W3NbMo2Ru3Ni3 [P-1] by r2SCAN+rVV10 => energy of mixing from WMoRuNi and WNbRuNi in the Pmmm structure -4.577 meV/atom